* L21 TmPd2In: r2SCAN real part of the dielectric constant at a wavelength of 633 nm -8.6, Im(ε) at 633 nm 5.1
* hexagonal TiGa6 in No. 194: r2SCAN real part of the dielectric constant at a wavelength of 633 nm 2.4, Im(ε) at 633 nm 35
* MnPt5Sb in P4/mmm: r2SCAN real part of the dielectric constant at a wavelength of 633 nm -5.6, Im(ε) at 633 nm 34
* orthorhombic Ca3Ni2In7 in No. 65: r2SCAN real part of the dielectric constant at a wavelength of 633 nm -15, Im(ε) at 633 nm 17
* orthorhombic Sc6Rh5Pt in No. 65: r2SCAN real part of the dielectric constant at a wavelength of 633 nm -6.4, Im(ε) at 633 nm 10
* orthorhombic V12Co3Ni in No. 47: r2SCAN real part of the dielectric constant at a wavelength of 633 nm -13, Im(ε) at 633 nm 42
* cubic MgPdZn4 in No. 216: r2SCAN real part of the dielectric constant at a wavelength of 633 nm 7.5, Im(ε) at 633 nm 32
* cubic TiTa2Nb in No. 225: r2SCAN real part of the dielectric constant at a wavelength of 633 nm -2.7, Im(ε) at 633 nm 11
* La2Ru2Sn2N in C2/m: r2SCAN real part of the dielectric constant at a wavelength of 633 nm 6.5, Im(ε) at 633 nm 16
* MgAu6Ge in P4/mmm: r2SCAN real part of the dielectric constant at a wavelength of 633 nm -14, Im(ε) at 633 nm 15
* YRh3Si2 in Imma: r2SCAN real part of the dielectric constant at a wavelength of 633 nm 2.6, Im(ε) at 633 nm 22
* tetragonal HfMnPt6 in No. 123: r2SCAN real part of the dielectric constant at a wavelength of 633 nm 11, Im(ε) at 633 nm 31
* SrPdBN in P4/nmm: r2SCAN real part of the dielectric constant at a wavelength of 633 nm 7.0, Im(ε) at 633 nm 5.7
* orthorhombic CaNiAl4 in No. 51: r2SCAN real part of the dielectric constant at a wavelength of 633 nm 3.2, Im(ε) at 633 nm 40
* tetragonal SnBiSb2 in No. 123: r2SCAN+rVV10 real part of the dielectric constant at a wavelength of 633 nm -39, Im(ε) at 633 nm 15
* hexagonal Sc6MoAs2 in No. 189: r2SCAN real part of the dielectric constant at a wavelength of 633 nm -2.4, Im(ε) at 633 nm 22
* tetragonal NbMnAu2 in No. 123: r2SCAN real part of the dielectric constant at a wavelength of 633 nm -5.7, Im(ε) at 633 nm 18
* hexagonal CaAgSn in No. 187: r2SCAN real part of the dielectric constant at a wavelength of 633 nm 20, Im(ε) at 633 nm 23
* orthorhombic CaYMg6 in No. 38: r2SCAN real part of the dielectric constant at a wavelength of 633 nm -15, Im(ε) at 633 nm 12
* tetragonal ZrCo3Al2 in No. 123: r2SCAN real part of the dielectric constant at a wavelength of 633 nm 2.9, Im(ε) at 633 nm 20
* orthorhombic CaMg4Ag2 in No. 65: r2SCAN real part of the dielectric constant at a wavelength of 633 nm -17, Im(ε) at 633 nm 8.2
* cubic PtZnSb in No. 216: r2SCAN real part of the dielectric constant at a wavelength of 633 nm -2.0, Im(ε) at 633 nm 9.7
* cubic Zr3Ni6Zn2 in No. 229: r2SCAN real part of the dielectric constant at a wavelength of 633 nm -9.1, Im(ε) at 633 nm 31
* cubic YAuZnIn in No. 216: r2SCAN real part of the dielectric constant at a wavelength of 633 nm -15, Im(ε) at 633 nm 19
* monoclinic IrZn4 in No. 15: r2SCAN real part of the dielectric constant at a wavelength of 633 nm 0.45, Im(ε) at 633 nm 20
* orthorhombic Sr2BiS4 in No. 55: r2SCAN+rVV10 real part of the dielectric constant at a wavelength of 633 nm 3.5, Im(ε) at 633 nm 1.0
* monoclinic ZrTa3N6 in No. 11: r2SCAN real part of the dielectric constant at a wavelength of 633 nm 9.8, Im(ε) at 633 nm 3.9
* rhombohedral Ag3Sc3SnSe8 in No. 166: r2SCAN real part of the dielectric constant at a wavelength of 633 nm 12, Im(ε) at 633 nm 2.9
* monoclinic Sr5Rh2Zn5 in No. 12: r2SCAN real part of the dielectric constant at a wavelength of 633 nm -4.5, Im(ε) at 633 nm 12
* orthorhombic DyIrGe2 in No. 71: r2SCAN real part of the dielectric constant at a wavelength of 633 nm 7.9, Im(ε) at 633 nm 14
* tetragonal MnFeCo2 in No. 123: r2SCAN real part of the dielectric constant at a wavelength of 633 nm 3.2, Im(ε) at 633 nm 23
* cubic TiNbVW in No. 216: r2SCAN real part of the dielectric constant at a wavelength of 633 nm -0.49, Im(ε) at 633 nm 23